Calculated properties

PET-OMat-S+D3(BJ) (machine-learned potential) gives ordered CdS0.5Te0.25Se0.25 in No. 82 a transverse speed of sound in a polycrystal of 1.619 km/s and an elastic Debye temperature of 178.7 K.